First-principles data

An indium interstitial in chalcopyrite copper indium selenide (growth conditions most conducive to defect formation) was studied in r2SCAN with HSE06 band edges (remark: further charges may be stable), where its formation energy with Fermi level at valence band top (charge +2) equals 1.53 eV, its formation energy with Fermi level at valence band top (charge +1) equals 1.84 eV and its formation energy with Fermi level at valence band top (charge 0) equals 2.59 eV.